DFT (r2SCAN) run on TlH2PO3Se [Cm] finished: effective mass of holes in the b direction = 0.49 m_0, effective hole mass along a direction 20° from the a axis = 2.2 m_0, hole effective mass at 20 degrees from the direction perpendicular to the ab plane = 9.2 m_0